Simulation summary

Crystal, Space group, Functional, Remark, Result
Mn3OF5, C2/m, r2SCAN+U and HSE06, -, high-frequency dielectric constant 2.97; ε_ion 5.50; index of refraction (n) 1.72; optical anisotropy Δn 0.283; reflectance in the transparent region below the gap 0.071; electronic part of the polarisability (αel) 10.6 Å³ per formula unit
Cd2MgO3, Cmc21, HSE06, -, high-frequency dielectric constant 3.80; index of refraction (n) 1.95; optical anisotropy Δn 0.021; reflectance in the transparent region below the gap 0.103; electronic part of the polarisability (αel) 10.1 Å³ per formula unit
BiCa3As, Pmmn, r2SCAN and r2SCAN+rVV10, -, high-frequency dielectric constant 9.16; index of refraction (n) 3.03; optical anisotropy Δn 0.097; reflectance in the transparent region below the gap 0.253; electronic part of the polarisability (αel) 26.4 Å³ per formula unit; highest LO frequency of the IR-active modes 256 1/cm
SnFeLaCaO6, Pc, HSE06, -, high-frequency dielectric constant 4.42; index of refraction (n) 2.10; optical anisotropy Δn 0.016; reflectance in the transparent region below the gap 0.126; electronic part of the polarisability (αel) 15.8 Å³ per formula unit
barium cobalt vanadate, I41/acd, r2SCAN+U and HSE06, -, high-frequency dielectric constant 4.24; ε_ion 8.81; index of refraction (n) 2.06; optical anisotropy Δn 0.023; reflectance in the transparent region below the gap 0.120; electronic part of the polarisability (αel) 20.3 Å³ per formula unit
MoErO4Br, P-1, r2SCAN, -, high-frequency dielectric constant 3.78; ε_ion 6.16; index of refraction (n) 1.95; optical anisotropy Δn 0.092; reflectance in the transparent region below the gap 0.103; electronic part of the polarisability (αel) 14.0 Å³ per formula unit
GdWN3, Pna21, "HSE06, on the structure from r2SCAN", -, high-frequency dielectric constant 10.21
CdBeSe2, Cm, HSE06, -, high-frequency dielectric constant 5.97; index of refraction (n) 2.44; optical anisotropy Δn 0.075; reflectance in the transparent region below the gap 0.176; electronic part of the polarisability (αel) 13.3 Å³ per formula unit
Bi2SrO4, I41, HSE06, -, high-frequency dielectric constant 4.33; index of refraction (n) 2.08; optical anisotropy Δn 0.004; reflectance in the transparent region below the gap 0.123; electronic part of the polarisability (αel) 16.5 Å³ per formula unit
NpNa5O6, C2/m, r2SCAN, -, high-frequency dielectric constant 3.21; ε_ion 7.99; index of refraction (n) 1.79; optical anisotropy Δn 0.032; reflectance in the transparent region below the gap 0.081; electronic part of the polarisability (αel) 15.6 Å³ per formula unit
2H-silver indium oxide, P63/mmc, r2SCAN, -, high-frequency dielectric constant 5.08; ε_ion 3.39; index of refraction (n) 2.25; optical anisotropy Δn 0.073; reflectance in the transparent region below the gap 0.149; electronic part of the polarisability (αel) 8.12 Å³ per formula unit
SnCuEr3S7, P63, HSE06, -, high-frequency dielectric constant 6.71; index of refraction (n) 2.59; optical anisotropy Δn 0.000; reflectance in the transparent region below the gap 0.196; electronic part of the polarisability (αel) 39.2 Å³ per formula unit
elpasolite AlLiNa2H6, -, HSE06, -, high-frequency dielectric constant 3.35; index of refraction (n) 1.83; optical anisotropy Δn 0.000; reflectance in the transparent region below the gap 0.086; electronic part of the polarisability (αel) 10.1 Å³ per formula unit
InTaCN2F4, I-4m2, HSE06, -, high-frequency dielectric constant 2.77; min ω_opt(Γ) -99 1/cm; highest optical phonon frequency for q → 0 including the nonanalytic term 2287 1/cm
CdGaON, Pca21, r2SCAN, -, high-frequency dielectric constant 5.70; ε_ion 5.60; index of refraction (n) 2.39; optical anisotropy Δn 0.027; reflectance in the transparent region below the gap 0.168; electronic part of the polarisability (αel) 7.82 Å³ per formula unit
MgSnS2O8, C2/m, r2SCAN, has imaginary modes, high-frequency dielectric constant 2.99; index of refraction (n) 1.73; optical anisotropy Δn 0.041; reflectance in the transparent region below the gap 0.072; electronic part of the polarisability (αel) 14.9 Å³ per formula unit; highest LO frequency of the IR-active modes 1289 1/cm